[r²SCAN] YbSi2 (space group No. 191): unit cell volume = 54.81 Å³, number of formula units Z = 1, volume per atom = 18.27 Å³
[r²SCAN] CuCo2La3 (space group No. 14): unit cell volume = 553.0 Å³, number of atoms in the cell = 24, volume per atom = 23.04 Å³
[r²SCAN] Fe3NiAs2 (space group I-42d): unit-cell volume (Z = 4) = 336.7 Å³, volume per atom = 14.03 Å³
[r²SCAN] Ti3CaSr2O9 (space group No. 6): unit cell volume (Z = 4) = 703.7 Å³